DFT results

1. TiP2O7 (P21/c): r²SCAN E_above_hull 0.0 meV/atom, atomisation energy per atom 5.82 eV atom⁻¹, volumetric mass density 2.76 g/cm³; vs lab value: TiP2O7 (cubic, Pa-3): density 3.106 g/cm³ (x-ray data)
2. RbNa2Cd2F7 (I4/mmm): r²SCAN E_above_hull 26 meV/atom, atomisation energy per atom 3.64 eV atom⁻¹, volumetric mass density 4.38 g/cm³
3. K2P3 (Fmmm): r²SCAN+rVV10 E_above_hull 0.0 meV/atom, atomisation energy per atom 3.06 eV atom⁻¹, volumetric mass density 2.03 g/cm³
4. C10H6CuN4NiS4 (P42/mmc): r²SCAN+rVV10 E_above_hull 326 meV/atom, atomisation energy per atom 4.94 eV atom⁻¹, volumetric mass density 1.94 g/cm³
5. InVF3 (C2/m): r²SCAN+U+rVV10 E_above_hull 100 meV/atom, volumetric mass density 4.46 g/cm³
6. Ba2PmPaAs4 (P2/m): r²SCAN+rVV10 (remark: 4f levels left out) E_above_hull 5 meV/atom, volumetric mass density 6.50 g/cm³, SOC-corrected formation energy -1.472 eV atom⁻¹
7. Ba2Cu2ThTe5 (C2/m): r²SCAN+rVV10 E_above_hull 0.0 meV/atom, atomisation energy per atom 4.48 eV atom⁻¹, volumetric mass density 6.69 g/cm³, SOC-corrected formation energy -1.318 eV atom⁻¹
8. Rb3Se2S (P-62m): r²SCAN+rVV10 E_above_hull 8 meV/atom, atomisation energy per atom 2.93 eV atom⁻¹, volumetric mass density 3.37 g/cm³
9. KTi2Br7 (P21/m): r²SCAN+U+rVV10 E_above_hull 6 meV/atom, volumetric mass density 3.88 g/cm³
10. RbGeBrF2 (P21/m): r²SCAN+rVV10 E_above_hull 73 meV/atom, atomisation energy per atom 3.79 eV atom⁻¹, volumetric mass density 3.67 g/cm³
11. RbLaGe(CN2)4 (I-4): r²SCAN E_above_hull 32 meV/atom, atomisation energy per atom 5.59 eV atom⁻¹, volumetric mass density 2.99 g/cm³
12. RbKEu2As2 (P4mm): r²SCAN+rVV10 E_above_hull 71 meV/atom, atomisation energy per atom 3.07 eV atom⁻¹, volumetric mass density 4.44 g/cm³
13. C14H8F12FeP2 (C2/c): r²SCAN+rVV10 E_above_hull 457 meV/atom, atomisation energy per atom 4.76 eV atom⁻¹, volumetric mass density 2.15 g/cm³
14. C10H16N4O7Zn (P-1): r²SCAN+rVV10 E_above_hull 89 meV/atom, atomisation energy per atom 4.68 eV atom⁻¹, volumetric mass density 1.77 g/cm³
15. Sc3SeBr4Cl3 (P3m1): r²SCAN+rVV10 E_above_hull 26 meV/atom, atomisation energy per atom 4.43 eV atom⁻¹, volumetric mass density 3.51 g/cm³
16. Sn5W8O22 (P63/m): r²SCAN E_above_hull 6 meV/atom, atomisation energy per atom 6.04 eV atom⁻¹, volumetric mass density 8.31 g/cm³, SOC-corrected formation energy -1.953 eV atom⁻¹
17. FrKS (P4/nmm): r²SCAN+rVV10 E_above_hull 13 meV/atom, volumetric mass density 4.52 g/cm³, SOC-corrected formation energy -1.251 eV atom⁻¹
18. C8H12N2NiO4S2 (P21): r²SCAN+rVV10 E_above_hull 196 meV/atom, atomisation energy per atom 4.58 eV atom⁻¹, volumetric mass density 1.89 g/cm³
19. TlUOsO6 (Imma): r²SCAN E_above_hull 34 meV/atom, atomisation energy per atom 5.67 eV atom⁻¹, volumetric mass density 8.00 g/cm³, SOC-corrected formation energy -2.042 eV atom⁻¹
20. Tl2MgGeCl6 (R-3): r²SCAN+rVV10 E_above_hull 46 meV/atom, atomisation energy per atom 3.27 eV atom⁻¹, volumetric mass density 4.63 g/cm³, SOC-corrected formation energy -1.390 eV atom⁻¹
21. ordered MgI1.5Br0.5 (C2/m): r²SCAN+rVV10 E_above_hull 12 meV/atom, atomisation energy per atom 2.91 eV atom⁻¹, volumetric mass density 4.28 g/cm³, SOC-corrected formation energy -1.318 eV atom⁻¹
22. C4H6ClLiN2 (Pca21): r²SCAN+rVV10 E_above_hull 210 meV/atom, atomisation energy per atom 4.41 eV atom⁻¹, volumetric mass density 1.22 g/cm³
23. AgTeBr (P21/m): r²SCAN+rVV10 E_above_hull 29 meV/atom, atomisation energy per atom 2.65 eV atom⁻¹, volumetric mass density 6.07 g/cm³, SOC-corrected formation energy -0.262 eV atom⁻¹
24. Cu2MnSiTe4 (I-42m): r²SCAN+rVV10 E_above_hull 23 meV/atom, atomisation energy per atom 3.52 eV atom⁻¹, volumetric mass density 5.57 g/cm³, SOC-corrected formation energy -0.195 eV atom⁻¹